DFT results

PBE predicts that cubic ordered Zn0.25Cd0.75Te [#215] has a volume of the conventional unit cell (8 atoms) of 279.6 Å³.
r²SCAN predicts that hexagonal Gd2O3 has a volume of the unit cell (5 atoms) of 70.95 Å³ and a volume per atom of 14.19 Å³.